1. URuH6 (space group #166): r2SCAN meta-GGA conduction-band density-of-states effective mass 5.9 m_e, Nc at 300 K 3.6e+20 cm⁻³, energy offset of the next same-spin conduction band 0.16 eV, energy separation to the opposite-spin conduction band minimum 1.07 eV, valence-band hole effective mass 3.6 m_e, hole density-of-states effective mass 5.3 m_e
2. LaPd2Au10 (space group #69): r2SCAN meta-GGA volume-normalised absorption cross-section of a small spherical particle in water over 400–700 nm 19 μm²/μm³, volume-normalised absorption cross-section of a small spherical particle in water over 700–1350 nm 5.0 μm²/μm³
3. InSb2Se, free-standing 2D crystal, two layers, turned 180°, Sb over Se: DFT-LDA (remark: doubtful) interlayer binding energy Eb of the two sheets 0.268 J/m²
4. AlPO4 (space group #4): r2SCAN+rVV10 ρ_calc 2.31 g/cm^3, energy above the convex hull of competing phases 23 meV per atom, crystal binding energy relative to isolated atoms 5.97 eV per atom [measured: AlPO4 (berlinite (trigonal), P3121): density = 2.62 g/cm³ (from lattice parameters)]
5. Bi5Nb2O12 (space group #12): r2SCAN meta-GGA conduction-band density-of-states effective mass 6.9 m_e, Nc at 300 K 4.6e+20 cm⁻³, energy offset of the next same-spin conduction band 0.11 eV, valence-band hole effective mass 2.8 m_e, hole density-of-states effective mass 5.7 m_e, effective density of states for holes at T = 300 K 3.4e+20 cm⁻³
6. Sr2TiO3F2 (space group #129), F antisite on the O site, site 4f at 0.75 0.25 0.29, in the growth that favours it most: r2SCAN with HSE06 band edges (remark: further charges may be stable) ΔEf(q = +1) with the Fermi energy at the VBM -2.72 eV, ΔEf(q = 0) with the Fermi energy at the VBM 0.54 eV
7. Ca3Pt2Au (space group Cmmm): r2SCAN meta-GGA first-neighbor distance r(Ca–Pt) 3.00 Å, first-neighbor distance r(Ca–Au) 3.05 Å
8. Cd2ZnSe2S (space group #36): r2SCAN+rVV10 hull distance 22 meV per atom, crystal binding energy relative to isolated atoms 2.92 eV per atom, ρ_calc 5.31 g/cm^3
9. AgZnAsSe4 (space group #82): SevenNet-l3i5 (machine-learned potential) elastic stiffness c44 12.62 GPa, Poisson's ratio (Voigt–Reuss–Hill average) 0.300, longitudinal acoustic velocity (polycrystalline average) 2.707 km s⁻¹, polycrystalline shear wave velocity 1.448 km s⁻¹, elastic-constant Debye temperature TD 164.0 K
10. BaIn3 (space group #63): r2SCAN meta-GGA formation enthalpy -0.49 eV per atom
11. Pd3AgGa2 (space group P4/mmm): r2SCAN meta-GGA volume 15.0 Å^3/atom
12. SrZnGe2O6 (space group C2/c): r2SCAN meta-GGA (remark: has imaginary modes; without LO-TO splitting) highest-frequency Γ mode without LO–TO splitting 870 1/cm